Computed values

ZrRuTe (F-43m, no. 216), +1.6% uniaxial strain parallel to [111] by PET-OMat-S (machine-learned potential) -> cell volume per atom 21.2 Å³/atom